Simulation summary

Compound	Space group	Method	Total magnetic moment [μB per formula unit]
C15 GdPt2	-	LAK	7.22
Ag2AuRhS4	Pbam	r2SCAN meta-GGA	0.00
LiSiB6	No. 64	r2SCAN+rVV10	0.00
1T-NbS2	-	vdW-DF-cx	0.00